Computed values

Experiment gives Al2O3 (phase not stated) a band gap of 8.85 eV (perpendicular orientation). Experiment gives Al2O3 (α, R-3c) a band gap of 8.8 eV (direct). HSE06 predicts that alumina (Al2O3) [R-3] has a calculated E_g (direct) of 7.90 eV and a calculated E_gap with SO coupling of 7.87 eV.